DFT results

## lithium tin tungsten sulfide Li6SnWS8 in P-42m, no. 111
DFT (PBEsol) results
unit cell volume: 436.2 Å³
number of atoms in the cell: 16
volume per atom: 27.26 Å³

## TiPtS4 in P2/m
PBE+D3(BJ) results
volume of the unit cell (6 atoms): 109.1 Å³

## Li5Mn4Ni3Sn4 in P-43m
r2SCAN meta-GGA results
unit cell volume (Z = 1): 236.5 Å³

## intermetallic Co5Ni3Fe2 in Amm2, no. 38
DFT (PBEsol) results
unit-cell volume (Z = 2): 210.5 Å³

## technetium nitride Tc8N in P-3m1, no. 164
r2SCAN meta-GGA results
unit cell volume (Z = 1): 120.0 Å³

## Li2YScAg2In2 in P-4m2
r2SCAN meta-GGA results
volume of the conventional unit cell: 154.6 Å³
number of atoms in the cell: 8
volume per atom: 19.32 Å³

## cadmium scandium sulfide CdSc2S4 in I-4, no. 82
PET-MAD-S 1.6 (machine-learned potential) results
cell volume V: 374.6 Å³
number of atoms in the cell: 14

## yttrium copper selenide Y8CuSe7 in Fm-3m, no. 225
r2SCAN meta-GGA results
volume of the conventional unit cell: 1539 Å³
number of formula units Z: 4
volume per atom: 24.05 Å³

## lead(II) zirconate in Cmcm, no. 63
PET-OMat-S (machine-learned potential) results
unit cell volume: 577.7 Å³
number of atoms in the cell: 40

## lanthanum yttrium bismuth antimonide La3YBiSb3 in Amm2, no. 38
PET-OMat-S (machine-learned potential) results
unit cell volume: 548.2 Å³
number of atoms in the cell: 16
volume per atom: 34.26 Å³

## cobalt nickel tin antimonide CoNiSnSb in Pmma, no. 51
HSE06 hybrid DFT results
cell volume: 132.7 Å³
number of atoms in the cell: 8

## intermetallic Mo3IrPt2 in P2/m, no. 10
r2SCAN meta-GGA results
volume of the unit cell (12 atoms): 179.7 Å³
volume per atom: 14.98 Å³